Simulation summary

Within PBEsol, orthorhombic Cs4AuH3 in Fmmm, #69 (Fmm2 site ordering) is found to have an electron effective mass m* of 0.35 m₀.
monoclinic Cs3Pb2NpS6 in C2/m, #12 was studied in r2SCAN+rVV10, where its electron effective mass m* equals 9.90 m₀.
Within r2SCAN+rVV10, monoclinic Rb6I3Br2Cl in C2/m, #12 is found to have an electron effective mass m* of 0.38 m₀.
monoclinic Zn4SeS2Te in Cm, #8 was studied in r2SCAN, where its electron effective mass m* equals 0.17 m₀.
C8H14N2O5 in Cc was studied in r2SCAN+rVV10, where its electron effective mass m* equals 6.20 m₀.
Within r2SCAN+rVV10, CsK2LiBr4 in Cmcm is found to have an electron effective mass m* of 0.40 m₀.
LaTaO4 in I41/a (at 5 GPa) was studied in r2SCAN, where its electron effective mass m* equals 2.00 m₀.
tetragonal Hf3Ni4Bi2Sb2 in I-42m, #121 was studied in r2SCAN, where its electron effective mass m* equals 0.72 m₀.
Within r2SCAN+D3(BJ), monoclinic C8H6N2S6 in P21/c, #14 is found to have an electron effective mass m* of 0.79 m₀.
Within r2SCAN, ZnCr2O7 in P21 is found to have an electron effective mass m* of 6.20 m₀.
rhombohedral CaMgSe2 in R-3m, #166 was studied in r2SCAN, where its electron effective mass m* equals 0.43 m₀.
monoclinic Ag3InGa2O6 in C2/m, #12 was studied in PBEsol, where its electron effective mass m* equals 0.31 m₀.
Within r2SCAN+U, Na2VF6 in C2/m is found to have an electron effective mass m* of 25.00 m₀.
Hg3Ta2(SO4)F10 in Fdd2 was studied in r2SCAN+rVV10, where its electron effective mass m* equals 0.95 m₀.
Within r2SCAN+rVV10, RaIn2Po4 in I422 is found to have an electron effective mass m* of 0.21 m₀.
Within r2SCAN+rVV10, triclinic C22H14F2 in P-1, #2 is found to have an electron effective mass m* of 4.60 m₀.
cubic Zn2Sn3O8 in P4332, #212 was studied in r2SCAN, without spin-orbit coupling, over all directions, where its electron effective mass m* equals 0.26 m₀.
Within PBEsol, hexagonal LiIBr2 in P63/mmc, #194 is found to have an electron effective mass m* of 0.33 m₀.
Within r2SCAN, tetragonal Cs2CuAuCl2Br4 in I4/mmm, #139 (-1% uniaxial strain parallel to [100]) (remark: doubtful) is found to have an electron effective mass m* of 0.28 m₀.
monoclinic SbAsO4 in P21/c, #14 was studied in r2SCAN, where its electron effective mass m* equals 0.80 m₀.
Within r2SCAN, rhombohedral PbPa2O7 in R-3m, #166 is found to have an electron effective mass m* of 1.40 m₀.
Within LDA, hexagonal K2Be2PAs in P-6m2, #187 (remark: doubtful) is found to have an electron effective mass m* of 0.28 m₀.
CaZn4Se5 in I-4m2 was studied in PBEsol+D3(BJ)+U, where its electron effective mass m* equals 0.14 m₀.
Within PBEsol, rhombohedral K3RbBeSb2 in R3m, #160 is found to have an electron effective mass m* of 0.25 m₀.
C6H16O14 in P-1 was studied in rVV10, where its electron effective mass m* equals 0.67 m₀.
Within HSE06, tetragonal GeC in P42/mnm, #136 is found to have an electron effective mass m* of 0.35 m₀.
rhombohedral CsInCl2 in R-3m, #166 was studied in r2SCAN, where its electron effective mass m* equals 0.52 m₀.
Within AM05, PbCdZnSe3 in P3m1 is found to have an electron effective mass m* of 0.58 m₀.
Within HSE12, a freestanding sheet of monoclinic Hf3PtS8 in P2/m, #10 (2-layer stack) is found to have an electron effective mass m* of 0.52 m₀.
monoclinic C14H19ClO in P21/m, #11 was studied in r2SCAN+rVV10, where its electron effective mass m* equals 4.70 m₀.
SrAl2Br8 in P2/c was studied in r2SCAN+rVV10, where its electron effective mass m* equals 0.44 m₀.
Within r2SCAN, orthorhombic SrGe4Se4S in Immm, #71 (remark: doubtful) is found to have an electron effective mass m* of 0.13 m₀.